{"formula": "a-SiAlON (26.3 at.% Si, 12.9 at.% Al, 38.3 at.% O and 22.5 at.% N)", "xc": "r2SCAN+rVV10", "remark": "a learned potential made the glass; this method failed its lab check; its conductivities tend to be low", "Allen–Feldman thermal conductivity κ_AF at T = 100 K [W m-1 K-1]": 0.479, "Allen–Feldman thermal conductivity κ_AF at T = 150 K [W m-1 K-1]": 0.742, "Allen–Feldman thermal conductivity κ_AF at T = 200 K [W m-1 K-1]": 0.939, "Allen–Feldman thermal conductivity κ_AF at T = 250 K [W m-1 K-1]": 1.09, "Allen–Feldman thermal conductivity κ_AF at T = 400 K [W m-1 K-1]": 1.35, "Allen–Feldman thermal conductivity κ_AF at T = 500 K [W m-1 K-1]": 1.44}
{"formula": "Ba₈SrAu₆", "sg": "R3̄, #148", "xc": "r2SCAN+rVV10", "bulk resistivity times mean free path along the axis where the product is largest [×10⁻¹⁶ Ω m²]": 97.8}
{"formula": "BaLaCuS₃", "sg": "Cmcm, #63", "xc": "r2SCAN+rVV10", "formation enthalpy [eV atom⁻¹]": -2.00}
{"formula": "Cs2Te3", "sg": "Cmc21", "xc": "r2SCAN+rVV10", "hole eff. mass (c direction) [mₑ]": 0.85, "m_h* along a [mₑ]": 1.6, "b-axis hole mass m_h,b [mₑ]": 10}